DFT results

## MgHgS2 (P-4m2), +2% biaxial strain in the (001) plane
GGA-PBEsol results
lattice strain perpendicular to the (001) planes: -3.256 %

## cassiterite (SnO$_2$), -3% biaxial strain parallel to (001)
GGA-PBEsol results
lattice strain perpendicular to the (001) planes: 2.410 %

## PbTiO$_3$ (P4mm), +0.75% biaxial strain parallel to (001)
GGA-PBEsol results
lattice strain perpendicular to the (001) planes: -1.886 %

## γ-LiBO$_2$, +1.5% biaxial strain parallel to (001)
GGA-PBEsol results
lattice strain perpendicular to the (001) planes: -1.668 %